Computed values

| compound | space group | theory | remark | result |
|---|---|---|---|---|
| LiSr2RuO6 | No. 14 | r2SCAN meta-GGA | - | magnetic moment 1.0 μB/formula unit |
| CaPrCrO4 | No. 36 | r²SCAN+rVV10 | 4f moments left out | net magnetic moment 0.00 μB/formula unit |
| Li3VO4 | I-43m | r²SCAN+U | - | total spin moment 0.00 μB per formula unit |
| PrBi3Se6 | P21/m | r²SCAN+rVV10 | 4f moments left out | magnetic moment per formula unit 0.00 μB |
| Gd2Ta9Os9 | I4/m | r2SCAN meta-GGA | - | net magnetic moment 13.69 μB/formula unit |
| Y3Co7Pt2 | No. 166 | BEEF-vdW | another spin order may be lower | net magnetic moment 8.16 μB per formula unit |
| Cu3Ga2Al9O18 | P-1 | r2SCAN meta-GGA | - | net moment per formula unit 0.00 μB |
| tantalum diantimonide | No. 12 | GGA-PBE | - | net magnetic moment 0.00 μB per formula unit |
| FeIr3 | P63/mmc | HSE06 hybrid DFT | not the ground state | magnetic moment per formula unit 3.81 μB |
| Co12Ga3Ge | R-3m | r2SCAN meta-GGA | - | total magnetic moment 19.61 μB per formula unit |
| GeVTe3 | No. 148 | HSE06 hybrid DFT | other calculations of this phase find no net moment | total magnetic moment 2.0 μB per formula unit |
| MnFeSc2O6 | R3m | r²SCAN+U | - | total spin moment per formula unit 0.00 μB |